Computed values

crystal; symmetry; method; result
tantalum molybdenum nitride TaMoN2; No. 187; DFT-r2SCAN; cell volume (4 atoms) 41.80 Å³
CaCuS2; P4/mmm; SevenNet-0 (machine-learned potential); "volume of the conventional unit cell 80.61 Å³; number of formula units Z 1; volume per atom 20.15 Å³"
VPd6Au2 intermetallic; No. 12; SevenNet-l3i5 (machine-learned potential); cell volume (Z = 2) 283.8 Å³
bismuth copper manganese oxide BiCu3Mn4O12; No. 204; r2SCAN+U; "unit cell volume 389.6 Å³; number of atoms in the cell 40"
BiGa3Ge2S8; No. 21; DFT-PBE; "unit-cell volume 582.2 Å³; number of formula units Z 2; volume per atom 20.79 Å³"
AgCuS4SiZn; No. 82; DFT-PBEsol; "conventional cell volume 300.4 Å³; number of formula units Z 2; volume per atom 18.78 Å³"
SrCa2Mg2 intermetallic; No. 11; DFT-r2SCAN; "conventional cell volume 360.1 Å³; number of atoms in the cell 10"
CePt4In intermetallic; No. 216; DFT-PBEsol; "unit-cell volume 432.8 Å³; number of atoms in the cell 24"
SrHfPd2Al intermetallic; No. 119; DFT-r2SCAN; cell volume (Z = 2) 217.5 Å³
RuRh3 intermetallic; No. 123; DFT-PBEsol; cell volume (4 atoms) 53.90 Å³
HfPbGe2O8; P2/m; DFT-r2SCAN; "volume of the unit cell 135.1 Å³; number of atoms in the cell 12; volume per atom 11.26 Å³"
lead strontium sulfide Pb2SrS3; No. 164; DFT-PBEsol; "volume of the conventional unit cell 156.6 Å³; number of formula units Z 1; volume per atom 26.09 Å³"